Calculated properties

Zn3MgO4 in P-43m was studied in PET-MAD-S 1.6 (machine-learned potential), where its cell volume V equals 94.43 Å³ and its number of formula units Z equals 1. In2Cu5Ti in P4/mmm was studied in r²SCAN, where its unit cell volume equals 116.0 Å³ and its number of atoms in the cell equals 8. BaAl2O6Te in P-1 was studied in r²SCAN, where its cell volume equals 1098 Å³ and its number of atoms in the cell equals 80. Cd4Zn4S7Se in P3m1 was studied in PBEsol, where its cell volume V (16 atoms) equals 355.6 Å³. SbAlNP in P3m1 was studied in PBEsol, where its volume of the unit cell equals 149.5 Å³, its number of formula units Z equals 2 and its volume per atom equals 18.69 Å³. Within r²SCAN, Ni2LaMgSb2 in P-3m1 is found to have a unit cell volume of 121.3 Å³, a number of formula units Z of 1 and a volume per atom of 20.21 Å³. B2 TaRu in Pm-3m was studied in TPSS, where its volume of the unit cell (Z = 1) equals 31.50 Å³. Na3YIn2S6 in C2/m was studied in r²SCAN, where its unit cell volume (24 atoms) equals 518.4 Å³. In4SiO8 in C2/m was studied in r²SCAN, where its cell volume (Z = 2) equals 338.4 Å³ and its volume per atom equals 13.02 Å³. Within rev-vdW-DF2, WOSe in P-6m2 is found to have a unit cell volume (6 atoms) of 94.19 Å³. MnLi2C2O7F in P-1 was studied in r²SCAN+U, where its volume of the conventional unit cell (26 atoms) equals 256.6 Å³ and its volume per atom equals 9.870 Å³. chalcopyrite BeGeAs2 was studied in HSE06+D3, where its volume of the conventional unit cell equals 302.7 Å³, its number of formula units Z equals 4 and its volume per atom equals 18.92 Å³.